Ba1 In1 Sb1 (No. 62) / r2SCAN+rVV10 / elastic constant (C11) 49.4 GPa / elastic constant (C12) 20.5 GPa / elastic constant (C13) 18.4 GPa / elastic constant (C22) 60.2 GPa / elastic constant (C23) 26.4 GPa / elastic constant (C33) 55.7 GPa
Tl2Fe(SO4)2·6H2O (P21/c) / r2SCAN+U / elastic constant (C11) 37.7 GPa / elastic constant (C12) 22.9 GPa / elastic constant (C13) 22.7 GPa / elastic constant (C22) 46.1 GPa / elastic constant (C23) 17.3 GPa / elastic constant (C33) 41.0 GPa
wurtzite BP (P63mc) / r2SCAN / elastic constant (C11) 427 GPa / elastic constant (C12) 57.5 GPa / elastic constant (C13) 20.3 GPa / elastic constant (C33) 478 GPa / elastic constant (C44) 144 GPa
Bi1 Nb1 Sn1 (No. 70) / r2SCAN / elastic constant (C44) 62.2 GPa / elastic constant (C55) 73.3 GPa / elastic constant (C66) 60.4 GPa